DFT results

According to r2SCAN+rVV10, melt-quenched amorphous tantalum silicon hafnium oxide (Ta0.52Si0.28Hf0.2O2.26) (remark: a learned potential made the glass) has a harmonic phonon specific heat at 500 K of 0.400 J g⁻¹ K⁻¹ and a harmonic phonon specific heat at 600 K of 0.418 J g⁻¹ K⁻¹.